At the AM05 level, Ti4GaC2Se (P-6m2) shows a cell volume of 105.5 Å³, a number of formula units Z of 1 and a volume per atom of 13.19 Å³. According to PET-OMAD-S (machine-learned potential), ordered Hf0.6Zr0.4N (R-3m) has a cell volume (hexagonal axes) of 346.1 Å³ and a number of atoms in the cell of 30. According to MACE-MPA-0 (machine-learned potential), La2ScInO (P4/mmm) has a cell volume (5 atoms) of 118.7 Å³. According to r2SCAN, titanium tantalum gallium carbide (TiTaGaC) (P-3m1) has a cell volume of 111.4 Å³, a number of atoms in the cell of 8 and a volume per atom of 13.93 Å³. According to BEEF-vdW, cadmium zinc oxide (Cd2ZnO3) (Cc) has a cell volume (24 atoms) of 374.6 Å³. At the PBEsol level, K2AuSbCl6 (Fm-3m) shows a cell volume (40 atoms) of 1151 Å³. At the SCAN+rVV10 level, Mg2PbS3 (P-3m1) shows a cell volume (Z = 1) of 121.0 Å³. According to r2SCAN, tantalum manganese boride (Ta2MnB2) (P4/mbm) has a cell volume (10 atoms) of 112.0 Å³. At the PBEsol level, gold copper chloride (AuCu2Cl3) (Cmc2_1) shows a cell volume (Z = 4) of 468.3 Å³. According to r2SCAN, Mg4Rh3Cu (I4/mmm) has a cell volume (16 atoms) of 236.1 Å³. According to r2SCAN, intermetallic Fe9Co7 (Pm-3m) has a cell volume of 181.9 Å³ and a number of atoms in the cell of 16. At the PBEsol level, intermetallic LaIn2 (Imma) shows a cell volume (Z = 4) of 327.3 Å³.